First-principles data

Within r²SCAN, MgPd$_5$In$_4$ in P4/mmm is found to have a ΔE$_f$ of -0.6 eV atom⁻¹.

Within r2SCAN+rVV10 shifted to the HSE06 gap, Y$_7$FeI$_{12}$ in R-3 is found to have a calculated absorption onset relative to the band gap of 0.18 eV, a direct absorption edge (α = 10 μm⁻¹) of 2.35 eV, a direct optical absorption coefficient α at λ = 589 nm of 4.5 per μm and an ideal solar cell efficiency η (thickness L = 0.5 μm, direct absorption) of 10.3 %.

Ni$_2$MoO$_5$ in P1 was studied in r2SCAN+U, where its density equals 5.70 g cm⁻³ and its energy above the convex hull of competing phases equals 107 meV/atom.

TaPd$_4$Au$_4$ in I4/mmm was studied in r²SCAN, where its average Bader charge of Ta equals 1.74 e, its average Bader charge of Pd equals -0.18 e and its average Bader charge of Au equals -0.25 e.

NpPN in Cmcm was studied in r²SCAN, where its shortest Np–N bond length equals 2.23 Å and its P–P nearest-neighbor distance equals 2.23 Å.

Within HSE06, KInGa$_2$I$_4$ in P2/m is found to have a calculated smallest direct band-gap energy E$_g$,dir of 1.90 eV, a bandgap calculated with spin–orbit coupling (SOC) of 1.82 eV and a calculated smallest same-k valence-to-conduction gap with SOC of 1.83 eV.

Within r²SCAN, AgAuGa in P-6m2 is found to have an imaginary part of the interband dielectric function at 0.5 eV of 40, an imaginary part of the interband dielectric function at 0.75 eV of 44, an imaginary part of the interband dielectric function at 1 eV of 51, an imaginary part of the interband dielectric function at 1.25 eV of 32, an imaginary part of the interband dielectric function at 1.5 eV of 29 and an imaginary part of the interband dielectric function at 2 eV of 19.

Sr$_2$Ag$_2$BiAs in P-6m2 was studied in r2SCAN+rVV10, where its small-sphere absorption in water over the 400–700 nm range equals 9.6 μm²/μm³ and its small-sphere absorption in water over the 700–1350 nm range equals 1.8 μm²/μm³.

FeCo$_2$ in R3m was studied in PBEsol, where its a equals 4.562 Å and its cell length c equals 11.04 Å.

CoMnGaO$_4$ in P4$_1$22 was studied in r2SCAN+U, where its magnetization M equals 0.1 μB/atom.

Within GFN1-xTB (tight binding), NbWSSe$_3$ in P3m1 (remark: without LO-TO splitting) is found to have a highest-frequency Γ mode without LO–TO splitting of 402 cm⁻¹.

Within r2SCAN+rVV10, USb in Pm-3m is found to have a real part of the dielectric function at 633 nm of 6.2 and an imaginary part of the dielectric constant at a wavelength of 633 nm of 21.

CaScCu$_2$Pb$_2$ in P-3m1 was studied in HISS, where its lowest optical phonon frequency at Γ (imaginary shown as negative) equals 55.52 cm⁻¹.

Within r2SCAN+U, ZnMnSnO$_4$ in P4$_1$22 is found to have a n(Zn 3d) per atom summed over filled states of 9.9, an occupied Zn 3d band center relative to the valence band maximum of -5.57 eV, a n(Mn 3d) per atom summed over filled states of 5.2, an occupied Mn 3d band center relative to the valence band maximum of -2.33 eV, a n(Sn 5s) per atom summed over filled states of 0.6 and an occupied Sn 5s band center relative to the valence band maximum of -7.75 eV.

YMg$_2$Pt$_2$ in Cmc2$_1$ was studied in r²SCAN, where its shortest Mg–Pt bond length equals 2.58 Å and its shortest Y–Pt bond length equals 2.92 Å.

Within r2SCAN+rVV10, a neutral Co antisite on the Y site in YCoF$_5$ in C2/c (28-atom simulation cell) is found to have a total magnetic moment per cell of 16 Bohr magnetons and a largest local magnetic moment (spin contribution) of 2.885 Bohr magnetons.

Within r²SCAN, Ir$_2$ZrSn in P6$_3$/mmc is found to have an imaginary part of the interband dielectric function at 3 eV of 20 and an imaginary part of the interband dielectric function at 5 eV of 9.5.

Nb$_3$VSn$_2$C$_2$ in P3m1 was studied in r²SCAN, where its optical reflectivity R at 450 nm equals 46 %, its optical reflectivity R at 550 nm equals 47 %, its optical reflectivity R at 633 nm equals 50 % and its optical reflectivity R at 650 nm equals 51 %.

Within PET-OMat-S (machine-learned potential), PtNi2Ge3 in P4/mmm is found to have a ΔE$_f$ of -0.1 eV atom⁻¹.

LiC$_2$HO$_2$ in P-1 (+3% [100] uniaxial strain, lateral dimensions fixed) was studied in PET-MAD-S 1.6 (machine-learned potential), where its strain energy equals 1.443 meV/atom and its uniaxial stress (tension positive) equals 1.510 GPa.

TmHO in F-43m (temperature: 300, mass of: O, mass: 32.0) was studied in Boltzmann equation in r2SCAN, with O's mass set to 32, where its directionally averaged κ$_L$ at room temperature from the r2SCAN phonon BTE with one element's mass altered equals 25.31 W/(m K), its largest principal value of the r2SCAN BTE lattice thermal conductivity tensor at room temperature with the mass of one element artificially altered equals 25.31 W/(m K), its r2SCAN BTE phonon thermal conductivity κ$_{ph}$ in the direction of poorest heat conduction at room temperature, with one element assigned a different mass equals 25.31 W/(m K), its lattice thermal conductivity anisotropy κ$_{max}$/κ$_{min}$ at room temperature with one element's mass changed (BTE, r2SCAN) equals 1.00, its r2SCAN BTE isotope-pure κ$_{ph}$ at room temperature, averaged over directions, with one element assigned a different mass equals 25.33 W/(m K) and its mean phonon Γ/ω at room temperature (r2SCAN BTE, atomic mass of one species altered) equals 1.05 %.

Within r2SCAN+rVV10, amorphous Ge$_8$As$_{39}$Sb$_{16}$Te$_{37}$ (remark: a learned potential made the glass; its conductivities tend to be high) is found to have a glass-limit thermal conductivity at room temperature from Cahill's formula of 0.29 W/(m K), a high-temperature amorphous limit of thermal conductivity (Cahill–Pohl) of 0.29 W/(m K), a longitudinal acoustic (LA) sound velocity v$_{LA}$ of 2.46 km s⁻¹ and a shear wave speed of 1.33 km s⁻¹.

Within r²SCAN, PtIn4 in P4/mmm is found to have an EFG V$_{zz}$ (In) of 16.2 ×10²¹ V/m², an asymmetry parameter of the electric field gradient at In of 0.12, an absolute value of the nuclear quadrupole coupling constant of indium of 303 MHz and a max. NQR freq. (In) of 50.4 MHz.

Within r2SCAN's bands fitted to HSE06's (with spin-orbit coupling), calcium metaniobate (CaNb$_2$O$_6$) in Pbcn is found to have an E$_{CBM}$ − E$_{VBM}$ of the bands used (HSE06+SOC) of 5.33 eV.